At the DFT-PBE level, SiGeO4 (P21212) shows a unit cell volume of 104.3 Å³ and a number of formula units Z of 2. According to DFT-PBE, CaAg (#63) has a unit cell volume (8 atoms) of 219.3 Å³. At the DFT-r2SCAN level, Ba4YZn5 (#123) shows a unit cell volume (Z = 1) of 310.4 Å³. At the DFT-r2SCAN level, KLiO2 (#194) shows a unit cell volume of 101.9 Å³ and a number of formula units Z of 2. At the PBE+U level, Ca3MnRhO6 (C2/c) shows a unit cell volume of 542.5 Å³ and a number of formula units Z of 4. According to PET-OMAD-S (machine-learned potential), Pb3TiZr2O9 (Cmmm) has a unit cell volume of 406.6 Å³ and a number of atoms in the cell of 30. At the r2SCAN+rVV10 level, Cs2AgVTe4 (#70) shows a unit cell volume (64 atoms) of 2470 Å³. At the SCAN+rVV10 level, FrCsPtH2 (#107) shows a unit cell volume (Z = 2) of 258.3 Å³ and a volume per atom of 25.83 Å³. According to DFT-PBEsol, Mn3Co (#221) (remark: doubtful) has a unit cell volume (Z = 1) of 40.71 Å³. According to r2SCAN+U, ZnV4(PO4)6 (#2) has a unit cell volume of 401.5 Å³ and a number of formula units Z of 1. According to MACE-MPA-0 (machine-learned potential), Mg2Cd3S3Se2 (#44) has a unit cell volume of 530.9 Å³, a number of formula units Z of 2 and a volume per atom of 26.55 Å³. According to PET-OMAD-S (machine-learned potential), HfZrB (C2/m) has a unit cell volume of 195.1 Å³ and a number of formula units Z of 4. At the SCAN level, MgSiO3 (Pbcn) shows a unit cell volume of 424.8 Å³ and a number of atoms in the cell of 40. According to DFT-r2SCAN, Na2Eu2Ti3O10 (#139) has a unit cell volume of 412.4 Å³ and a number of atoms in the cell of 34. According to DFT-HSE06, HfTaNb4N6 (#187) has a unit cell volume of 127.4 Å³, a number of atoms in the cell of 12 and a volume per atom of 10.62 Å³. At the r2SCAN+SOC level, GaAl3P2As2 (#160) shows a unit cell volume (hexagonal axes) of 519.2 Å³ and a number of atoms in the cell of 24. According to DFT-r2SCAN, YPd6Ga4 (#187) has a unit cell volume (11 atoms) of 178.2 Å³. At the PET-OMAD-S (machine-learned potential) level, TiNb2CN2 (#107) shows a unit cell volume of 124.2 Å³ and a number of formula units Z of 2. According to DFT-r2SCAN, Tm4Zn5Ge6 (#36) has a unit cell volume (60 atoms) of 1153 Å³ and a volume per atom of 19.21 Å³. According to PET-OMat-S (machine-learned potential), PdMnTe2Se2 (#10) has a unit cell volume (6 atoms) of 142.2 Å³. According to DFT-PBEsol, Ra2Be4AsP3 (#38) has a unit cell volume (20 atoms) of 372.2 Å³. At the DFT-r2SCAN level, La3Cu9Al2 (#71) shows a unit cell volume (Z = 2) of 492.0 Å³. According to SevenNet-l3i5 (machine-learned potential), KYF4 (#166) has a unit cell volume (hexagonal axes, Z = 3) of 297.9 Å³. At the MACE-MPA-0 (machine-learned potential) level, Cu2GaAl2 (#156) shows a unit cell volume (5 atoms) of 74.84 Å³.